According to r2SCAN, ScNi4As2 (P42/mnm) has a computed band gap of 0.00 eV.
According to r2SCAN, monoclinic Ga2AlNAs2 (Cm) has a computed band gap of 0.00 eV.
According to HSE06, tetragonal BaLaCu2O5 (P4/mmm) has a computed band gap of 1.07 eV.
According to r2SCAN, MoSi2-type Ti2Pd (I4/mmm) (-4.5% biaxial strain in the (100) plane, other dimensions held) has a computed band gap of 0.00 eV.
According to MS1, orthorhombic RuPtO4 (Cmmm) (+2.4% biaxial (001) strain at constant perpendicular cell length) has a computed band gap of 0.00 eV.
At the HSE06 level, tetragonal LiAg2PSe4 (I-4) shows a computed band gap of 1.92 eV.
According to r2SCAN, tetragonal AgCuAl2Te4 (I-42m) has a computed band gap of 1.01 eV.
According to r2SCAN+rVV10, Sr8Bi3SbTe2 (P1) has a computed band gap of 1.54 eV.